Task: estimate the DFT-r2SCAN result for TmKS2 in R-3m, No. 166.
Answer: shear modulus 32.9 GPa, Young modulus 80.9 GPa, Poisson's ratio σ 0.23, density 4.52 g/cc, bulk modulus 49.6 GPa and universal anisotropic index 0.46

Q: What does DFT-r2SCAN give for Sn7Cu2Ca6 in C2/m, No. 12?
A: The shear modulus is 30.5 GPa, the Young modulus is 75.6 GPa, the Poisson's ratio σ is 0.24, the density is 4.98 g/cc, the bulk modulus is 48.4 GPa and the universal anisotropic index is 0.20.

Task: estimate the DFT-r2SCAN result for FeCoS4 in P21/c, No. 14.
Answer: shear modulus 98.0 GPa, Young modulus 235 GPa, Poisson's ratio σ 0.20, density 4.94 g/cc, bulk modulus 130 GPa and universal anisotropic index 0.20

Q: What does DFT-r2SCAN give for AgCuSr2 in Amm2, No. 38?
A: The shear modulus is 15.2 GPa, the Young modulus is 39.0 GPa, the Poisson's ratio σ is 0.28, the density is 4.80 g/cc, the bulk modulus is 29.5 GPa and the universal anisotropic index is 0.36.

Q: What does DFT-r2SCAN give for PbCdCa in P-62m, No. 189?
A: The shear modulus is 24.6 GPa, the Young modulus is 61.9 GPa, the Poisson's ratio σ is 0.26, the density is 7.17 g/cc, the bulk modulus is 43.2 GPa and the universal anisotropic index is 0.11.

Q: What does DFT-r2SCAN give for BiSn2Ag2 in P4/mbm, No. 127?
A: The shear modulus is 5.2 GPa, the Young modulus is 15.1 GPa, the Poisson's ratio σ is 0.46, the density is 9.16 g/cc, the bulk modulus is 62.2 GPa and the universal anisotropic index is 9.1.

Q: What does DFT-r2SCAN give for Sn2Ni9Mn in P4/mmm, No. 123?
A: The shear modulus is 85.9 GPa, the Young modulus is 223 GPa, the Poisson's ratio σ is 0.30, the density is 9.36 g/cc, the bulk modulus is 183 GPa and the universal anisotropic index is 0.67.

Task: estimate the DFT-r2SCAN result for TaAlGe in F222.
Answer: shear modulus 92.4 GPa, Young modulus 232 GPa, Poisson's ratio σ 0.26, density 9.64 g/cc, bulk modulus 156 GPa and universal anisotropic index 1.2

Q: What does DFT-r2SCAN give for Tc2TiSb in Fm-3m, No. 225?
A: The shear modulus is 108 GPa and the Young modulus is 281 GPa.

Q: What does DFT-r2SCAN give for RuFeTiGe in F-43m, No. 216?
A: The shear modulus is 129 GPa, the Young modulus is 329 GPa, the Poisson's ratio σ is 0.27, the density is 8.94 g/cc, the bulk modulus is 237 GPa and the universal anisotropic index is 0.00.

Task: estimate the DFT-r2SCAN result for GaV6As in Pm-3, No. 200.
Answer: shear modulus 69.0 GPa, Young modulus 185 GPa, Poisson's ratio σ 0.34, density 7.05 g/cc, bulk modulus 193 GPa and universal anisotropic index 0.15

Task: estimate the DFT-r2SCAN result for ErCsP4O12 in P21/c, No. 14.
Answer: shear modulus 42.2 GPa, Young modulus 105 GPa, Poisson's ratio σ 0.24, density 4.24 g/cc, bulk modulus 65.5 GPa and universal anisotropic index 0.52

Task: estimate the DFT-r2SCAN result for IrRuB2 in P-6m2, No. 187.
Answer: shear modulus 121 GPa, Young modulus 323 GPa, Poisson's ratio σ 0.34, density 12.6 g/cc, bulk modulus 323 GPa and universal anisotropic index 1.9

Q: What does DFT-r2SCAN give for ordered Hf0.5Ti0.5N in R-3m, No. 166?
A: The shear modulus is 178 GPa, the Young modulus is 439 GPa, the Poisson's ratio σ is 0.23, the density is 9.95 g/cc, the bulk modulus is 274 GPa and the universal anisotropic index is 0.19.

Task: estimate the DFT-r2SCAN result for SnAg2BaS4 in I222, No. 23.
Answer: shear modulus 16 GPa and Young modulus 43 GPa

Task: estimate the r²SCAN+rVV10 result for SnHfN2 in R3m, No. 160.
Answer: shear modulus 37 GPa and Young modulus 94 GPa

Task: estimate the DFT-r2SCAN result for Mo2DyCsO8 in P2/c, No. 13.
Answer: shear modulus 15.7 GPa, Young modulus 41.6 GPa, Poisson's ratio σ 0.32, density 5.28 g/cc, bulk modulus 36.4 GPa and universal anisotropic index 1.7

Task: estimate the DFT-r2SCAN result for Ag3AuIn3O8 in P-1.
Answer: shear modulus 24.6 GPa, Young modulus 68.1 GPa, Poisson's ratio σ 0.38, density 7.05 g/cc, bulk modulus 87.3 GPa and universal anisotropic index 11

Task: estimate the DFT-r2SCAN result for Co2Mo3Nb5Zr18 in P-6m2, No. 187.
Answer: shear modulus 34 GPa and Young modulus 93 GPa

Task: estimate the DFT-r2SCAN result for ordered Nb2Se0.5S0.5 in P4mm, No. 99.
Answer: shear modulus 45 GPa and Young modulus 110 GPa

Q: What does DFT-r2SCAN give for NbSiP in P4/nmm, No. 129?
A: The shear modulus is 95.0 GPa, the Young modulus is 241 GPa, the Poisson's ratio σ is 0.27, the density is 5.54 g/cc, the bulk modulus is 174 GPa and the universal anisotropic index is 1.3.

Task: estimate the DFT-r2SCAN result for AuPt2PdBa6 in R3, No. 146.
Answer: shear modulus 10.3 GPa, Young modulus 27.3 GPa, Poisson's ratio σ 0.32, density 6.23 g/cc, bulk modulus 25.4 GPa and universal anisotropic index 0.21

Task: estimate the r²SCAN+rVV10 result for Mg19Sb13 in P2/m.
Answer: shear modulus 9 GPa and Young modulus 23 GPa

Q: What does DFT-r2SCAN give for SnZrSc2N in P4/mmm, No. 123?
A: The shear modulus is 54.3 GPa, the Young modulus is 143 GPa, the Poisson's ratio σ is 0.31, the density is 5.86 g/cc, the bulk modulus is 127 GPa and the universal anisotropic index is 0.32.